Calculated properties

CsMg4SbAs2 (P4/mmm), +2% biaxial strain in the (100) plane / r2SCAN meta-GGA / volume 29.9 Å³ per atom